r2SCAN meta-GGA run on Li3Ga(BO3)2 (P-1), 600 K finished: frequency below which heat is carried in 100 nm grains (50%) = 76 cm-1, frequency below which heat is carried in 100 nm grains (90%) = 234 cm-1
r2SCAN+SOC run on RuCu3Al8 (Pm-3m), Li_Cu defect, sublattice concentration 1/6 finished: substitution energy = 1.31 eV
r2SCAN+rVV10 run on chalcopyrite zinc tin arsenide, 300 K finished: lattice thermal conductivity = 18 W/(m K), isotopically pure lattice thermal conductivity = 18 W/(m K), lattice thermal conductivity in 100 nm grains = 6.6 W/(m K), lattice thermal diffusivity = 11 mm²/s, isochoric heat capacity = 1.57 MJ/(m³ K), heat capacity weighted anharmonic linewidth percent of frequency = 1.1; vs experiment: thermal conductivity 15 W/(m K) (chalcopyrite, 300 K)
DFT (PBEsol) run on AlScIn2N4 (P2/m) finished: lowest optical phonon at the zone centre (negative if imaginary) = 124.3 cm⁻¹, mean electronic relative permittivity = 8.656, mean lattice thermal conductivity at 300 K = 5.651 W/(m K), mean lattice thermal conductivity at 300 K with a single isotope of each element = 5.653 W/(m K), long-wavelength refractive index (mean over directions) = 2.942
r2SCAN meta-GGA run on La3Ni2Ga3 (P-62m) finished: wavelength (dip in reflectance) = 510 nm, reflectance (dip in reflectance) = 52 %
DFT (PBEsol) run on RePd5Ge (P4/mmm) finished: energy of formation = -0.05 eV/atom
r2SCAN+U run on BaZnMn2F8 (P2/m) finished: energy of formation = -3.09 eV/atom
optPBE-vdW run on MgLaNi2As2 (C2/m), In_Mg defect, sublattice concentration 1/4 (remark: doubtful: it includes the strain energy of another functional's geometry) finished: substitution energy = 1.49 eV
r2SCAN meta-GGA run on AuSnAs2 (C2/m) finished: permittivity at 633 nm (ε1) = -7.1, permittivity at 633 nm (ε2) = 22
r2SCAN meta-GGA run on Mg4P6ON12 (I-43m) finished: energy of formation = -1.08 eV/atom
r2SCAN meta-GGA run on Mg4In3Ga2 (C2/m) finished: interband ε2 (3 eV) = 10, interband ε2 (5 eV) = 2.0
r2SCAN meta-GGA run on tetralithium orthosilicate (Li4SiO4) (Cmcm) finished: bulk over shear modulus = 1.64, longitudinal sound speed = 8.46 km/s, transverse sound speed = 4.91 km/s, mean sound speed = 5.45 km/s, Debye temperature = 783 K, minimum lattice thermal conductivity = 2.4 W/(m K)
r2SCAN meta-GGA run on PrCuAl3 (I4mm) finished: tensile strain at the peak stress = 20 %, ideal tensile strength along c = 14.6 GPa
r2SCAN meta-GGA run on CoNiZnAl (P4mm) (remark: metallic, and in good metals electrons carry most of the heat) finished: bulk over shear modulus = 1.79, longitudinal sound speed = 6.07 km/s, transverse sound speed = 3.44 km/s, mean sound speed = 3.82 km/s, Debye temperature = 502 K, minimum lattice thermal conductivity = 1.4 W/(m K)
r2SCAN meta-GGA run on SrSc4O6 (Cmcm), (100) surface, ending in SrSc4O6 over SrSc4O6 finished: surface energy = 1.25 J/m2
r2SCAN meta-GGA run on Mg4HgS5 (R3m) (remark: signs depend on the cell's orientation) finished: ions' part of the Pockels coefficient (r22) = -2.75 pm/V, ions' part of the Pockels coefficient (r51) = -1.35 pm/V, ions' part of the Pockels coefficient (r13) = -0.89 pm/V, ions' part of the Pockels coefficient (r33) = -0.58 pm/V
r2SCAN meta-GGA run on In2Ta2NbS6 (R32) finished: absorption of a small sphere in water (400 to 700 nm) = 9.1 μm²/μm³, absorption of a small sphere in water (700 to 1350 nm) = 1.9 μm²/μm³
r2SCAN meta-GGA run on Nb3VMn8 (P1) (remark: metallic, and in good metals electrons carry most of the heat) finished: bulk over shear modulus = 1.14, longitudinal sound speed = 5.48 km/s, transverse sound speed = 3.49 km/s, mean sound speed = 3.83 km/s, Debye temperature = 468 K, minimum lattice thermal conductivity = 1.2 W/(m K)
HSE06 hybrid DFT run on MgAs2O6 (P-31m) finished: volume = 9.9 Å³/atom
r2SCAN meta-GGA run on CaY3Rh4 (P4/mmm) finished: resistivity times mean free path along worst axis = 13.8 ×10⁻¹⁶ Ω m²
r2SCAN meta-GGA run on half-Heusler TaRuSb finished: largest longitudinal e = 1.33 C/m², largest longitudinal d = 8.4 pC/N, largest shear d = 14.6 pC/N, size of hydrostatic d = 0.0 pC/N, largest longitudinal g = 30.1 mV m/N, largest thickness coupling k2 = 2.2 %
r2SCAN meta-GGA run on Sc2Mn3Ni (P63/mmc) finished: field gradient Vzz (Sc) = 1.30 ×10²¹ V/m², field gradient's asymmetry (Sc) = 0.12, quadrupole coupling size (Sc) = 6.92 MHz, highest NQR line (Sc) = 1.48 MHz, field gradient Vzz (Mn) = -2.49 ×10²¹ V/m², field gradient's asymmetry (Mn) = 0.28
r2SCAN meta-GGA run on GdFe2GeP (I4mm) finished: mean Bader charge (Gd) = 1.55 e, mean Bader charge (Fe) = 0.19 e, mean Bader charge (Ge) = -0.77 e, mean Bader charge (P) = -1.17 e
r2SCAN meta-GGA run on La2FeAgC (P4/mmm) finished: log moment slope with log volume = 1.04, hydrostatic bulk modulus = 78.1 GPa
r2SCAN meta-GGA run on Sc2CuAg3 (P4mm) finished: colour CIELAB (L*) = 78, colour CIELAB (a*) = -11, colour CIELAB (b*) = 10, colour CIELAB (C*) = 15
r2SCAN meta-GGA run on Li3NpSn2S6 (C2/m), 237Np Mössbauer spectroscopy finished: isomer shift against NpAl2 (Np) = -4 mm/s
r2SCAN meta-GGA run on La2Pd6P (R-3m) finished: nearest neighbours (Pd–P) = 2.43 Å, nearest neighbours (La–Pd) = 2.96 Å
SevenNet-l3i5 (machine-learned potential) run on HfMoSi2C4 (P3m1), +2% equibiaxial strain in (0001), other strain components zero finished: lowest optical phonon at the zone centre (negative if imaginary) = 59.96 cm⁻¹
r2SCAN meta-GGA run on Cu3Zn2 (R-3m) finished: permittivity at 633 nm (ε1) = -15, permittivity at 633 nm (ε2) = 6.8
r2SCAN meta-GGA run on calcium azide (Ca(N3)2) (Fddd) finished: energy of formation = -0.21 eV/atom; vs experiment: formation enthalpy 3.5 kcal/mol (298 K)
r2SCAN meta-GGA run on Sc4W2In3C3 (C2/c) finished: elastic constant (C44) = 76.5 GPa, elastic constant (C55) = 77.1 GPa, elastic constant (C66) = 89.8 GPa, elastic constant (C15) = -0.8 GPa, elastic constant (C25) = 3.3 GPa, elastic constant (C35) = 0.5 GPa
r2SCAN meta-GGA run on barium tungstate (BaWO4) (I41/amd) finished: mean electron mass = 1.00 m_e